When Sc3AsTe3 (P6_3/m, #176) (temp. 300 K) is calculated with r²SCAN+rVV10 (remark: metallic, and in good metals electrons carry most of the heat; the lattice part leaves out scattering by electrons, so may be too high), the intragrain lattice thermal conductivity along a for a grain size of 100 nm is 1.0 W m-1 K-1, the lattice thermal conductivity κ_L of an individual 100 nm crystallite along the b axis is 1.0 W m-1 K-1 and the lattice thermal conductivity κ_L of an individual 100 nm crystallite along the c axis is 3.4 W m-1 K-1. When Fe6O7F5 (C2, #5) (temp. 600 K) is calculated with r²SCAN+U, the intragrain lattice thermal conductivity along a for a grain size of 100 nm is 2.5 W m-1 K-1, the lattice thermal conductivity κ_L of an individual 100 nm crystallite along the b axis is 3.3 W m-1 K-1 and the lattice thermal conductivity κ_L of an individual 100 nm crystallite along the c axis is 2.1 W m-1 K-1. We ran r²SCAN+U on KV(HPO3)2 (Cmc21) (at 300 K) and found that its intragrain lattice thermal conductivity along a for a grain size of 100 nm is 2.0 W m-1 K-1 and its lattice thermal conductivity κ_L of an individual 100 nm crystallite along the b axis is 2.0 W m-1 K-1. We ran r²SCAN+U on BaFe2(P2O7)F2 (Pmmn) (at 300 K) and found that its intragrain lattice thermal conductivity along a for a grain size of 100 nm is 1.6 W m-1 K-1, its lattice thermal conductivity κ_L of an individual 100 nm crystallite along the b axis is 1.7 W m-1 K-1 and its lattice thermal conductivity κ_L of an individual 100 nm crystallite along the c axis is 1.6 W m-1 K-1. We ran r²SCAN on pseudowollastonite-type BaGeO3 (C2/c) (at 300 K) and found that its intragrain lattice thermal conductivity along a for a grain size of 100 nm is 1.4 W m-1 K-1, its lattice thermal conductivity κ_L of an individual 100 nm crystallite along the b axis is 1.4 W m-1 K-1 and its lattice thermal conductivity κ_L of an individual 100 nm crystallite along the c axis is 2.0 W m-1 K-1. When ordered W0.5Mo0.5Te2 (P-6m2, #187) (temp. 600 K) is calculated with r²SCAN+rVV10, the intragrain lattice thermal conductivity along a for a grain size of 100 nm is 7.8 W m-1 K-1, the lattice thermal conductivity κ_L of an individual 100 nm crystallite along the b axis is 7.8 W m-1 K-1 and the lattice thermal conductivity κ_L of an individual 100 nm crystallite along the c axis is 0.37 W m-1 K-1. When Sm2O3 (P-3m1) (at 300 K) is calculated with r²SCAN, the intragrain lattice thermal conductivity along a for a grain size of 100 nm is 4.3 W m-1 K-1, the lattice thermal conductivity κ_L of an individual 100 nm crystallite along the b axis is 4.3 W m-1 K-1 and the lattice thermal conductivity κ_L of an individual 100 nm crystallite along the c axis is 3.9 W m-1 K-1. We ran r²SCAN on rubidium erbium oxide (RbErO2) (R-3m, #166) (temp. 300 K) and found that its intragrain lattice thermal conductivity along a for a grain size of 100 nm is 8.2 W m-1 K-1, its lattice thermal conductivity κ_L of an individual 100 nm crystallite along the b axis is 8.2 W m-1 K-1 and its lattice thermal conductivity κ_L of an individual 100 nm crystallite along the c axis is 3.5 W m-1 K-1. We ran r²SCAN on coesite (SiO2) (C2/c) (at 600 K) and found that its intragrain lattice thermal conductivity along a for a grain size of 100 nm is 3.9 W m-1 K-1, its lattice thermal conductivity κ_L of an individual 100 nm crystallite along the b axis is 3.1 W m-1 K-1 and its lattice thermal conductivity κ_L of an individual 100 nm crystallite along the c axis is 3.9 W m-1 K-1. We ran r²SCAN on lanthanum copper rhodium oxide (La2CuRhO6) (R-3, #148) (temp. 300 K) and found that its intragrain lattice thermal conductivity along a for a grain size of 100 nm is 1.6 W m-1 K-1, its lattice thermal conductivity κ_L of an individual 100 nm crystallite along the b axis is 1.6 W m-1 K-1 and its lattice thermal conductivity κ_L of an individual 100 nm crystallite along the c axis is 1.4 W m-1 K-1. We ran r²SCAN on BiTiRuO6 (P312) (at 300 K) and found that its intragrain lattice thermal conductivity along a for a grain size of 100 nm is 2.4 W m-1 K-1, its lattice thermal conductivity κ_L of an individual 100 nm crystallite along the b axis is 2.4 W m-1 K-1 and its lattice thermal conductivity κ_L of an individual 100 nm crystallite along the c axis is 1.8 W m-1 K-1. When silver manganese chromium sulfide (Ag2MnCr2S6) (C2/m, #12) (temp. 600 K) is calculated with r²SCAN, the intragrain lattice thermal conductivity along a for a grain size of 100 nm is 3.0 W m-1 K-1, the lattice thermal conductivity κ_L of an individual 100 nm crystallite along the b axis is 3.0 W m-1 K-1 and the lattice thermal conductivity κ_L of an individual 100 nm crystallite along the c axis is 1.6 W m-1 K-1. When vanadium chloride (VCl3) (P-1, #2) (temp. 300 K) is calculated with r²SCAN+U+rVV10, the intragrain lattice thermal conductivity along a for a grain size of 100 nm is 4.2 W m-1 K-1, the lattice thermal conductivity κ_L of an individual 100 nm crystallite along the b axis is 4.1 W m-1 K-1 and the lattice thermal conductivity κ_L of an individual 100 nm crystallite along the c axis is 1.6 W m-1 K-1. We ran r²SCAN+rVV10 on GeSbSe (Pnna) (at 600 K) and found that its intragrain lattice thermal conductivity along a for a grain size of 100 nm is 0.84 W m-1 K-1, its lattice thermal conductivity κ_L of an individual 100 nm crystallite along the b axis is 1.0 W m-1 K-1 and its lattice thermal conductivity κ_L of an individual 100 nm crystallite along the c axis is 0.20 W m-1 K-1. When SrGeOS2 (P2_12_12_1, #19) (temp. 300 K) is calculated with r²SCAN, the intragrain lattice thermal conductivity along a for a grain size of 100 nm is 1.7 W m-1 K-1, the lattice thermal conductivity κ_L of an individual 100 nm crystallite along the b axis is 0.91 W m-1 K-1 and the lattice thermal conductivity κ_L of an individual 100 nm crystallite along the c axis is 0.81 W m-1 K-1. We ran r²SCAN+rVV10 on CdAs2 (Pna21) (at 300 K) and found that its intragrain lattice thermal conductivity along a for a grain size of 100 nm is 1.9 W m-1 K-1, its lattice thermal conductivity κ_L of an individual 100 nm crystallite along the b axis is 1.8 W m-1 K-1 and its lattice thermal conductivity κ_L of an individual 100 nm crystallite along the c axis is 2.1 W m-1 K-1.